Calculated properties

When AmSb3O9 (space group Cmcm) is calculated with DFT-r2SCAN, the effective density of states for holes at room temperature is 2.1e+21 cm^-3, the spacing between the uppermost valence band and the next one of like spin is 0.00 eV and the absolute energy difference between the majority- and minority-spin VBMs is 0.97 eV. We ran DFT-r2SCAN on Y6O5F8 (space group P1) and found that its E_hull is 52 meV per atom, its cohesive energy of the solid is 6.64 eV atom⁻¹ and its calculated density is 5.11 g/cm³. We ran DFT-r2SCAN on Nb6MoW5 (space group Imm2) and found that its volume is 16.7 Å³ per atom. When Fr3PbHg2F9 (space group P-3m1) is calculated with DFT-r2SCAN, the η_Q(Pb) is 0.00. When Ag2HgGeSe2S2 (space group Pc) (carriers: holes) is calculated with HSE06 with spin-orbit coupling where it matters, at 300 K, the valence-band DOS effective mass m_d* from HSE06 is 0.97 m_0. We ran DFT-r2SCAN on KAsH (space group C2/m) and found that its E_hull is 21 meV per atom, its cohesive energy of the solid is 2.39 eV atom⁻¹ and its calculated density is 2.73 g/cm³. We ran DFT-r2SCAN on ScPtIn (space group Pnma) and found that its real part of the relative permittivity at 633 nm is 0.14 and its imaginary part of the relative permittivity at 633 nm is 18. We ran r2SCAN with HSE06 band edges on a N-for-O substitution (NO) in tetragonal PbTiO3 (Wyck. 2c, x/a = 0.5, y/b = 0, z/c = 0.35) and found that its zero-phonon energy for electron capture at a centre of charge 0 is 2.43 eV and its average vibrational quantum for electron capture by a centre of charge 0 is 55 meV.